According to r2SCAN meta-GGA, the (010) surface plane of Sc3AsTe3 in P21/m (7.9 Å film) has a surface ionization energy of 5.12 eV.
According to the RPA on formation and cohesion (on r2SCAN's orbitals), Sc3Pd4Sn in Im-3m (remark: from white Sn) has a formation energy by the RPA of -0.83 eV per atom.
At the r2SCAN meta-GGA level, TiTaC2 in R-3m shows a volume of 10.7 Å³/atom.
At the HSE06 hybrid DFT level, Ba7SnW8N24 in P1 shows a formation energy of -0.50 eV/atom.
According to r2SCAN+rVV10, Sn6As2Te3S in C2/m has a band centre from the Fermi level (filled shells, S 3p) of -3.58 eV.
At the HSE06 hybrid DFT level, FrUF6 in R-3 shows a theoretical band gap of 4.34 eV.
At the r2SCAN meta-GGA level, Bi3B6O14 in P1 shows an energy above hull of 76 meV/atom, a cohesive energy of 5.72 eV/atom, a density of 6.21 g/cm³ and a formation energy with spin-orbit coupling of -2.013 eV/atom.
According to optB86b-vdW, the (110) surface of Nb3Ru in Cmcm (10.4 Å film) has a work function of 3.86 eV.
According to r2SCAN shifted to the HSE06 gap, Li2RaSe2 in I4/mmm has an onset of direct absorption at 1 per μm of 3.17 eV, a theoretical onset above band gap of 0.33 eV, an onset of direct absorption at 10 per μm of 3.97 eV, a direct absorption at 589 nm of 0.00 per μm and an efficiency of an ideal solar cell 0.5 μm thick by direct absorption of 2.7 %.
At the TASK level, a Zn(In) center in Fr2LiInCl6 in Fm-3m (1 in 4) shows a net spin moment of the cell of 0.995 μB and a largest spin moment on one atom of 0.107 μB.
At the r2SCAN+rVV10 level, Ti0.84Pb0.08W0.08O2 glass (remark: a learned potential made the glass) shows a harmonic heat capacity (100 K) of 0.204 J/(g K), a harmonic heat capacity (150 K) of 0.319 J/(g K), a harmonic heat capacity (200 K) of 0.410 J/(g K), a harmonic heat capacity (250 K) of 0.480 J/(g K), a harmonic heat capacity (300 K) of 0.531 J/(g K) and a harmonic heat capacity (400 K) of 0.598 J/(g K).
At the r2SCAN meta-GGA level, a PdSn3/O-terminated diamond (110) Schottky junction shows an interface energy of 1.01 J/m².